PET-OMAD-S (machine-learned potential) predicts that HfTiNi<sub>2</sub>Sn<sub>2</sub> [P-4m2] has a mean linear thermal expansivity at 300 K of 9.669 ppm/°C, a macroscopic Grüneisen parameter at 300 K of 1.667, an isobaric heat capacity at 300 K of 142.32 J/(mol K) and an entropy at 298.15 K of 189.96 J/(mol K).
Experimentally, SrO (Fm-3m) has a linear thermal expansion coefficient of 13.53 10⁻⁶/K (cubic, 298 to 1273 K), a Grüneisen parameter of 1.74, a heat capacity of 45 J/(mol K) (298 K) and a standard entropy of 54.4 J/(mol K) (298 K). PET-OMAD-S (machine-learned potential) predicts that NaCl-type SrO has a mean linear thermal expansivity at 300 K of 12.75 ppm/°C, a macroscopic Grüneisen parameter at 300 K of 1.513, an isobaric heat capacity at 300 K of 46.00 J/(mol K) and an entropy at 298.15 K of 56.62 J/(mol K).
As measured, CaSe (Fm-3m) has a heat capacity of 11.5 cal/(mol K) (298.15 K) and a standard entropy of 67 J/(mol K) (B1, 298.15 K). PET-OMAD-S (machine-learned potential) predicts that B1 CaSe has a mean linear thermal expansivity at 300 K of 15.13 ppm/°C, a macroscopic Grüneisen parameter at 300 K of 1.404, an isobaric heat capacity at 300 K of 48.56 J/(mol K) and an entropy at 298.15 K of 70.66 J/(mol K).
DFT (PBEsol) gives B<sub>2</sub>AsN [P-4m2] a mean linear thermal expansivity at 300 K of 5.117 ppm/°C, a macroscopic Grüneisen parameter at 300 K of 1.206, an isobaric heat capacity at 300 K of 60.12 J/(mol K) and an entropy at 298.15 K of 43.80 J/(mol K).
Experiment gives ZnO (P63mc) at ambient pressure a linear thermal expansion coefficient of 4 10⁻⁶/K (average coefficient), a Grüneisen parameter of 0.66 (298 K) and a standard entropy of 43.64 J/(mol K) (single crystal, 298.15 K, calorimetry). Experiment gives ZnO (wurtzite, P63mc) at ambient pressure a heat capacity of 41.05 J/(mol K) (298 K). PET-OMAD-S (machine-learned potential) gives ZnO [F-43m] (at 3 GPa) a mean linear thermal expansivity at 300 K of 2.200 ppm/°C, a macroscopic Grüneisen parameter at 300 K of 0.360, an isobaric heat capacity at 300 K of 39.96 J/(mol K) and an entropy at 298.15 K of 45.42 J/(mol K).
PET-OMAD-S (machine-learned potential) predicts that ZrTaC<sub>2</sub> [P4/mmm] has a mean linear thermal expansivity at 300 K of 6.006 ppm/°C, a macroscopic Grüneisen parameter at 300 K of 1.798, an isobaric heat capacity at 300 K of 74.56 J/(mol K) and an entropy at 298.15 K of 74.08 J/(mol K).
PET-OMAD-S (machine-learned potential) gives BaMg<sub>2</sub>As<sub>2</sub> [C2/m] a mean linear thermal expansivity at 300 K of 14.12 ppm/°C, a macroscopic Grüneisen parameter at 300 K of 1.335, an isobaric heat capacity at 300 K of 119.85 J/(mol K) and an entropy at 298.15 K of 175.70 J/(mol K).
DFT (PBE) predicts that rock salt SrTe [Fm-3m] has a mean linear thermal expansivity at 300 K of 16.56 ppm/°C, a macroscopic Grüneisen parameter at 300 K of 1.503, an isobaric heat capacity at 300 K of 50.12 J/(mol K) and an entropy at 298.15 K of 94.06 J/(mol K).